Computed values

With r²SCAN, we obtain for AgNiSe₂ (R3̄m, rhombohedral) a width of hyperbolic range of 0.00 eV and a mean interband ε2 from 800 to 2500 nm of 23.

Calculations on neutral V_B in WC-type ruthenium monoboride (B-rich) with r²SCAN yield a unrelaxed formation energy of 1.91 eV and a change of net moment of 0.0 μB.